First-principles data

crystal, symmetry, theory, net magnetic moment μ [Bohr magnetons per atom]
Y3MnAlS7, P63, DFT (r2SCAN), 0.00